Simulation summary

Task: estimate the r2SCAN meta-GGA result for tetragonal Sm$_{10}$S$_{19}$ [P4$_2$/n].
Answer: VB1–VB2 splitting 0.00 eV

Task: estimate the r2SCAN+rVV10 with HSE06 band edges result for WSe2 on In2Se3-tet (remark: this method failed a lab check: barrier for holes).
Answer: valence-band edge of the bottom layer above that of the top layer -0.233 eV

Q: What does r2SCAN meta-GGA give for Co3PdN [Pm-3m]?
A: The Drude plasma energy ħΩ_p is 2.91 eV, the root-mean-square Fermi velocity is 2.04 ×10⁵ m/s, the product of resistivity and mean free path is 14.6 ×10⁻¹⁶ Ω m² and the current spin polarisation P is 3 %.

Task: estimate the r2SCAN meta-GGA result for monoclinic Sr$_2$Pd$_2$Al [C2/c].
Answer: bandwidth of hyperbolic dispersion 0.00 eV and average imaginary part of the interband relative permittivity (800–2500 nm) 40

Task: estimate the r2SCAN meta-GGA result for monoclinic Mg$_4$Pt$_2$In$_5$ [P2/m].
Answer: D(E$_F$) 0.33 per eV per atom

Q: What does r2SCAN meta-GGA give for orthorhombic CaAgP [Pnma] (at 300 K)?
A: The median mean free path of heat-carrying phonons is 28 nm, the median group speed of heat-conducting phonon modes is 2.3 km/s and the median relaxation time of heat-carrying phonons is 12 ps.

Q: What does r2SCAN+rVV10 give for monoclinic C$_4$H$_6$CdO$_2$S$_4$ [C2/c]?
A: The E$_{hull}$ is 229 meV/atom, the cohesion energy is 4.05 eV/atom and the volumetric mass density is 2.47 g/cm3.

Q: What does r2SCAN with spin–orbit coupling give for rhombohedral K$_3$PtIn$_3$O$_8$ [R-3m]?
A: The E$_g$ (r2SCAN+SOC) is 2.37 eV.

Q: What does r2SCAN meta-GGA give for the (001) facet of orthorhombic HfPdSb [Pnma] (outermost layer Pd, subsurface Sb)?
A: The work function Φ is 4.32 eV.

Q: What does HSE06 hybrid DFT give for bronze-phase TiO$_2$?
A: The theoretical minimum direct band gap is 4.58 eV.
Measurements on TiO2 (anatase, I41/amd) find a smallest direct gap of 3.5 eV.

Task: estimate the r2SCAN meta-GGA result for triclinic Ba$_{13}$Sr$_2$ [P-1].
Answer: Bader partial charge averaged over Ba sites 0.08 e and Bader partial charge averaged over Sr sites -0.52 e

Task: estimate the HISS result for monoclinic CdGaBiTe [Cm].
Answer: theoretical bandgap energy 0.00 eV

Q: What does r2SCAN with HSE06 band edges give for the α-FeSi$_2$/silicon (110) metal-semiconductor junction, with Mg segregation (remark: this method failed its lab check)?
A: The Schottky barrier height for electrons is 0.29 eV and the Schottky barrier height for holes is 0.83 eV.

Task: estimate the r2SCAN with spin–orbit coupling result for NiAs-type FeSb [P63/mmc].
Answer: magnetocrystalline anisotropy constant 1.97 MJ/m³ and MCA energy 0.45 meV per magnetic atom

Task: estimate the r2SCAN meta-GGA result for the (111) facet of orthorhombic Rb$_2$PtCd [Cmcm].
Answer: work function Φ 1.96 eV

Q: What does DFT (PBEsol) give for TiTaCo4Ni2 [Pmm2]?
A: The volume is 11.4 Å³/atom.

Task: estimate the DD-r2SCANH result for the neutral He interstitial in durangite (NaAlAsO$_4$F) (32-atom cell).
Answer: theoretical max. energy gap near E$_F$ 8.250 eV and theoretical occupied-unoccupied gap 8.250 eV

Task: estimate the r2SCAN meta-GGA result for tetragonal Sr$_2$HfPt$_4$Ga$_3$ [P-4m2].
Answer: EFG tensor eigenvalue V$_{zz}$ for Sr 2.04 ×10²¹ V/m², asymmetry parameter of the electric field gradient at Sr 0.18, magnitude of the Sr quadrupole coupling constant 15.1 MHz, maximum strontium nuclear quadrupole resonance (NQR) frequency 2.50 MHz and asymmetry parameter of the electric field gradient at Hf 0.00

Q: What does HSE06 with spin–orbit coupling give for GaN/In0.125Ga0.875N on In0.125Ga0.875N(0001) (remark: this method failed a lab check: barrier for holes)?
A: The valence-band edge of the first layer above that of the second layer is -0.060 eV.

Task: estimate the HSE06 hybrid DFT result for interstitial Al in amorphous Y2O3 (mean over sites) (remark: this method missed its lab check; a learned potential made the glass).
Answer: vertical (Franck–Condon) +2 → +3 transition level above the VBM 2.27 eV, E$_c$ − E$_{vert}$(+2→+3) 2.85 eV, vertical (Franck–Condon) +1 → +2 transition level above the VBM 1.95 eV and E$_c$ − E$_{vert}$(+1→+2) 3.20 eV

Q: What does DFT-LDA give for the (110) facet of monoclinic Ba$_2$Zr$_3$O$_8$ [C2/m] (17.2 Å film)?
A: The theoretical bandgap energy is 3.66 eV.

Task: estimate the r2SCAN meta-GGA result for tetragonal NiRh$_2$ZnC [P4/mmm].
Answer: C$_{abs}$/V of a small sphere in water (400–700 nm) 17 μm²/μm³ and C$_{abs}$/V of a small sphere in water (700–1350 nm) 3.7 μm²/μm³

Q: What does r2SCAN meta-GGA give for rhombohedral Mg$_4$Rh$_2$Ag [R-3m]?
A: The reflectance (λ = 450 nm) is 56 %, the reflectance (λ = 550 nm) is 62 %, the reflectance (λ = 633 nm) is 67 % and the reflectance (λ = 650 nm) is 67 %.

Q: What does HSE06 hybrid DFT give for the Cr interstitial in zinc-blende ZnTe (remark: further charges may be stable)?
A: The ZPL of the conduction-band-to-defect transition (initial charge state +2) is 2.14 eV, the structural relaxation energy after a defect of charge +2 captures an electron is 0.26 eV, the ⟨ħω⟩ (e⁻ capture, initial q = +2) is 17 meV, the lower-bound Huang-Rhys factor for capture of an electron by the defect with charge +2 is 15.2, the classical barrier for nonradiative electron capture in the +2 charge state is 3.47 eV and the peak emission energy E$_{em}$ for electron capture at charge +2 (if radiative) is 1.89 eV.

Q: What does r2SCAN meta-GGA give for rhombohedral LaSc$_2$Ag$_2$In$_2$ [R-3m]?
A: The Bader partial charge averaged over La sites is 1.46 e, the Bader partial charge averaged over Sc sites is 1.39 e, the Bader partial charge averaged over Ag sites is -1.06 e and the Bader partial charge averaged over In sites is -1.06 e.

Q: What does PET-MAD-S 1.6 (machine-learned potential) give for orthorhombic InGaP$_2$ [Pmc2$_1$]?
A: The isotropic average of the lattice thermal conductivity tensor at 300 K is 47.92 W/mK and the average κ$_L$ at 300 K (isotopically pure) is 49.16 W/mK.

Q: What does r2SCAN+rVV10 with HSE06 band edges give for orthorhombic RbCdCl$_3$ [Pnma] (remark: only lower bounds)?
A: The p-type pinning level above the valence band edge is 0.28 eV and the n-type doping limit below the CBM is 0.67 eV.

Task: estimate the r2SCAN meta-GGA result for trigonal NiGaIO$_6$ [P-31c].
Answer: avg. Bader vol. (Ni) 9.3 Å^3, avg. Bader vol. (Ga) 6.8 Å^3, avg. Bader vol. (I) 8.4 Å^3 and avg. Bader vol. (O) 11.9 Å^3

Task: estimate the r2SCAN+U result for orthorhombic Ba$_2$Cu$_2$CoAmO$_7$ [Pmm2].
Answer: Fermi-level density of states g(E$_F$) in the presence of SOC 0.19 per eV per atom

Task: estimate the r2SCAN meta-GGA result for cubic NbFe [Pm-3m].
Answer: magnetization 0.44 T and spin polarisation at the Fermi level 49 %

Q: What does r2SCAN+rVV10 give for triclinic C$_8$H$_{20}$Cu$_3$N$_2$O$_{14}$P$_4$ [P-1]?
A: The vibrational free energy at 50 K is 191 meV/atom, the vibrational free energy at 100 K is 190 meV/atom, the vibrational free energy at 200 K is 185 meV/atom, the vibrational free energy at 298 K is 176 meV/atom, the vibrational free energy at 600 K is 126 meV/atom and the vibrational free energy at 1000 K is 22 meV/atom.

Q: What does DFT (PBEsol) give for rhombohedral LiAgTa$_2$O$_6$ [R3]?
A: The formation energy from the elements is -2.37 eV/atom.